Formula, Space group, Method, Remark, Result
Mn3Al2SiO10(OH)2, "P2/m, No. 10", r2SCAN+rVV10, -, magnetic moment 0.00 μB/formula unit
HgNiC4N4S4, "I-4, No. 82", DFT-PBEsol, another spin order may be lower, magnetic moment 2.00 μB per formula unit
Ba4Co6WO16, I-4m2, PBE+U, another spin order may be lower, net magnetic moment 14.01 μB per formula unit
K2NiTe2O6, "R-3m, No. 166", DFT-r2SCAN, -, magnetic moment 0.00 μB per formula unit